Calculated properties

| Crystal | Space group | Functional | Result |
|---|---|---|---|
| tetragonal Sn₂Pt₇YGe₂ | I4/mmm | DFT-r2SCAN | energy above hull 111 meV/atom; cohesive energy 5.47 eV/atom; states at Fermi level 0.30 per eV per atom; unenhanced Sommerfeld coefficient 8.5 mJ/(mol K²); density 12.82 g/cm³; formation energy with spin-orbit coupling -0.579 eV/atom |
| orthorhombic Zn₂BaO₃ | Immm | DFT-r2SCAN | isochoric heat capacity (50 K) 28.8 J/(mol K); isochoric heat capacity (100 K) 69.0 J/(mol K); isochoric heat capacity (200 K) 111.6 J/(mol K); isochoric heat capacity (298 K) 129.0 J/(mol K); isochoric heat capacity (600 K) 144.0 J/(mol K); isochoric heat capacity (1000 K) 147.6 J/(mol K) |